Within r²SCAN, NdNiGe3 [Cmmm, #65] is found to have a work of adhesion to Ru(0001) by r2SCAN of 2.49 J/m², an energy of the interface with Ru(0001) by r2SCAN of 1.64 J/m² and a wetting ratio with Ru(0001) by r2SCAN of 0.442.